We ran DFT (r2SCAN) on the (1131) surface of TiAl12 [Cmmm] and found that its adsorption energy of whole N2 in r2SCAN is -0.61 eV.